Nb6CN5 (space group #38)
functional: DFT (r2SCAN)
conventional cell volume: 277.9 Å³
number of atoms in the cell: 24
volume per atom: 11.58 Å³

LiBSe2 (space group #122)
functional: DFT-PBE
conventional cell volume: 288.5 Å³
number of atoms in the cell: 16

AuBO2 (space group #69)
functional: hybrid DFT (HSE06)
conventional cell volume: 459.3 Å³
number of atoms in the cell: 32
volume per atom: 14.35 Å³

BaCaFe2O5 (space group P4/mmm)
functional: DFT (r2SCAN)
conventional cell volume (Z = 1): 113.5 Å³
volume per atom: 12.61 Å³

TaNb2TiCo8 (space group #156)
functional: DFT-PBEsol
remark: doubtful
conventional cell volume: 145.5 Å³
number of atoms in the cell: 12

CsInCl2 (space group #166)
functional: LAK
conventional cell volume (hexagonal axes, Z = 3): 459.4 Å³

Cs2NbO3Cl (space group #99)
functional: r2SCAN+rVV10
conventional cell volume: 153.7 Å³
number of formula units Z: 1
volume per atom: 21.96 Å³

Co2AgGe4 (space group #166)
functional: DFT-PBEsol
conventional cell volume (hexagonal axes): 322.0 Å³
number of formula units Z: 3

Te (tellurium) (space group #221)
functional: DFT-PBE
conventional cell volume: 32.77 Å³
number of atoms in the cell: 1

CdBeSSe (space group #156)
functional: MS-B86bl
conventional cell volume (Z = 3): 258.6 Å³

gamma-Nb4N3 (space group #139)
functional: r2SCAN+rVV10
conventional cell volume: 165.5 Å³
number of atoms in the cell: 14

Ti2TaW6 (space group C2/m)
functional: PET-OMat-S (machine-learned potential)
conventional cell volume: 294.1 Å³
number of atoms in the cell: 18

HfZr2O6 (space group #71)
functional: DFT-PBE
conventional cell volume: 199.3 Å³
number of formula units Z: 2
volume per atom: 11.07 Å³

KSc(SeO3)2 (space group #186)
functional: DFT (r2SCAN)
conventional cell volume: 317.8 Å³
number of formula units Z: 2

Sr2ZnAsPO8 (space group #160)
functional: DFT-PBEsol
conventional cell volume (hexagonal axes): 488.1 Å³
number of formula units Z: 3

SrMgTaPt2 (space group I-4m2)
functional: BEEF-vdW
conventional cell volume: 222.8 Å³
number of formula units Z: 2